First-principles data

A nanosheet of S2 Sb4 Se1 Te3 (Cm, No. 8) (number of layers: 2) was studied in LDA, where its calculated band-gap energy equals 0.18 eV. Al3 Au4 La2 Si1 (P-4m2, No. 115) was studied in r2SCAN, where its 450 nm reflectance equals 52 %, its 550 nm reflectance equals 55 %, its 633 nm reflectance equals 50 % and its 650 nm reflectance equals 50 %.